With r2SCAN+rVV10, we obtain for Cs₂CuNbS₄ (No. 70) a theoretical energy band gap of 2.2 eV. Calculations on CdBiAsO₅ (No. 2) with r2SCAN meta-GGA yield a d_max from O to its first coordination shell of 2.451 Å. With r2SCAN+rVV10, we obtain for PrCoSi (No. 129) a V/N of 19 Å3/atom. Calculations on a (10-10)-oriented Sn₂TaNbS₄ surface (No. 187) (outermost layer Nb, subsurface Sn₂S₄ and, on the other side, outermost layer Ta, subsurface Sn₂S₄) with r2SCAN meta-GGA yield a mean surface energy γ of 0.99 J m-2 and an isotropic part of the mean tensile surface stress of -0.1 N/m. Calculations on Nb3VB7 (Cmcm) with r2SCAN meta-GGA yield a bulk resistivity times mean free path along the axis where the product is largest of 23.5 ×10⁻¹⁶ Ω m². With r2SCAN meta-GGA, we obtain for TaNb14Al (P4/mmm) a reflectivity for light of wavelength 450 nm of 53 %, a reflectivity for light of wavelength 550 nm of 56 %, a reflectivity for light of wavelength 633 nm of 66 % and a reflectivity for light of wavelength 650 nm of 68 %. Experiment gives Sb2O3 (senarmontite, Fd-3m) a band gap of 4.2 eV. Calculations on Sb2O3 (C2/m) with HSE06 hybrid DFT yield a theoretical energy band gap of 3.9 eV. With r2SCAN meta-GGA, we obtain for LiCu₃Ru₂O₆ (No. 12) an E above hull of 15 meV per atom, a cohesive energy per atom of 4.63 eV per atom and a ρ of 6.20 g/cc. Calculations on Li₂Al₂SiO₆ (No. 21) with HSE06 hybrid DFT yield a net spin moment of 0.0 Bohr magnetons per atom. Calculations on La₅Se₇ (No. 12) with r2SCAN+rVV10 yield a T_lum (film thickness 10 nm) of 80 %, a spectral width of the indefinite-permittivity range of 0.34 eV and an absorptive part ε2 of the interband dielectric function averaged from 800 to 2500 nm of 2.9. With HSE06 hybrid DFT, we obtain for MgAuGaSe₃ (No. 8) (on the lattice of MgAgGaSe3) a theoretical Eg^dir of 0.759 eV. Calculations on Rb₂K₃CuAs₂ (No. 194) with r2SCAN+rVV10 shifted to the HSE06 gap yield an ordinary refractive index at 589 nm of 2.69 and a refractive index along the c axis at 589 nm of 4.00.